Simulation summary

| crystal | space group | theory | result |
|---|---|---|---|
| Ba3Pt8Ga | R3m | DFT-r2SCAN | Vzz at the Ga nucleus -7.33 ×10²¹ V/m²; EFG asymmetry parameter η at the Ga site 0.00; magnitude of CQ(Ga) 30.3 MHz; position of the highest-frequency peak in the gallium NQR spectrum 15.1 MHz |
| Rb2LiLaCl6 | Fm-3m | r2SCAN+rVV10 | Vzz at the Rb nucleus 0.00 ×10²¹ V/m²; Vzz at the Li nucleus 0.00 ×10²¹ V/m²; Vzz at the La nucleus 0.00 ×10²¹ V/m²; Vzz at the Cl nucleus 1.64 ×10²¹ V/m²; EFG asymmetry parameter η at the Cl site 0.00; magnitude of CQ(Cl) 3.25 MHz |
| Na₄Ac₃PuS₈ | R3̄m | r2SCAN+rVV10 | Vzz at the Ac nucleus 13.4 ×10²¹ V/m²; EFG asymmetry parameter η at the Ac site 0.36 |
| CaY₂Cu | P4/mmm | DFT-r2SCAN | Vzz at the Cu nucleus 0.87 ×10²¹ V/m²; EFG asymmetry parameter η at the Cu site 0.00; magnitude of CQ(Cu) 4.63 MHz; position of the highest-frequency peak in the copper NQR spectrum 2.32 MHz |